Computed values

- Ca₅P₃F in P6₃/mcm: r²SCAN shortest Ca–F bond length 2.60 Å, shortest Ca–P bond length 2.82 Å